at 0 K, r2SCAN+rVV10 predicts that CsNa2NbS4 (space group I-42m, No. 121) has a largest clamped Pockels coefficient r of 4.62 pm/V, a largest clamped n³r of 33.3 pm/V and a clamped n³r over the permittivity along the field in the best direction of 4.03 pm/V.
at 0 K, r2SCAN gives Cd6Ti6TeO20 (space group P1, No. 1) a largest clamped Pockels coefficient r of 24.62 pm/V, a largest clamped n³r of 295.3 pm/V and a clamped n³r over the permittivity along the field in the best direction of 8.48 pm/V.
at 0 K, r2SCAN predicts that NaSrMoN3 (space group Cc) has a largest clamped Pockels coefficient r of 6.38 pm/V, a largest clamped n³r of 63.3 pm/V and a largest clamped n³r over the permittivity along the field of 6.83 pm/V.